{"compound": "Ba4 Mo13 N7 O14", "space_group": "R3̄m, #166", "method": "r²SCAN", "density [g/cm³]": 7.42, "cohesive energy [eV/atom]": 5.79, "states at Fermi level [per eV per atom]": 0.19}
{"compound": "Ba1 Be1 Cl4", "space_group": "I4₁/a, #88", "method": "r²SCAN", "density [g/cm³]": 3.11, "energy above competing phases [meV/atom]": 30, "cohesive energy [eV/atom]": 4.12}
{"compound": "La2AuN", "space_group": "P63/mmc", "method": "r²SCAN", "density [g/cm³]": 8.66, "energy above competing phases [meV/atom]": 152, "cohesive energy [eV/atom]": 5.08, "states at Fermi level [per eV per atom]": 0.79}
{"compound": "Ge2 Ir1 Si1 Y1", "space_group": "I4mm, #107", "system": "spin polarization neglected", "method": "r²SCAN", "density [g/cm³]": 8.23, "cohesive energy [eV/atom]": 5.40, "states at Fermi level [per eV per atom]": 0.26}
{"compound": "Cd4Bi5", "space_group": "R-3m", "method": "r²SCAN", "density [g/cm³]": 9.56, "energy above competing phases [meV/atom]": 78, "cohesive energy [eV/atom]": 1.67, "states at Fermi level [per eV per atom]": 0.43}
{"compound": "B1 Hg1 O2", "space_group": "P1̄, #2", "method": "r²SCAN+rVV10", "density [g/cm³]": 7.16, "energy above competing phases [meV/atom]": 16}
{"compound": "magnesium silicon phosphide", "space_group": "P4̄m2, #115", "method": "r²SCAN", "density [g/cm³]": 2.29, "energy above competing phases [meV/atom]": 94, "cohesive energy [eV/atom]": 3.72, "expt.": "MgSiP2 (chalcopyrite, I-42d): density = 2.29 g/cm³ (from lattice constants)"}
{"compound": "NiAs-type beryllium telluride", "method": "r²SCAN+rVV10", "density [g/cm³]": 5.91, "energy above competing phases [meV/atom]": 541, "cohesive energy [eV/atom]": 3.12, "states at Fermi level [per eV per atom]": 0.12, "expt.": "BeTe (F-43m): density = 5.09 g/cm³, cohesive energy = 661 kJ/mol, or 3.43 eV per atom (heats of formation)"}
{"compound": "dichlorine oxide", "space_group": "I4₁/amd, #141", "method": "rev-vdW-DF2", "density [g/cm³]": 2.30}
{"compound": "A15 V₃Au", "space_group": "Pm3̄n, #223", "method": "r²SCAN", "density [g/cm³]": 9.97, "cohesive energy [eV/atom]": 4.48, "states at Fermi level [per eV per atom]": 1.23}
{"compound": "Hf1 Ir1 Sb1", "space_group": "Pnma, #62", "method": "rev-vdW-DF2", "density [g/cm³]": 13.85, "energy above competing phases [meV/atom]": 286, "states at Fermi level [per eV per atom]": 0.44}
{"compound": "scandium trihydride", "space_group": "Pm3̄n, #223", "method": "r²SCAN", "density [g/cm³]": 2.89, "energy above competing phases [meV/atom]": 96}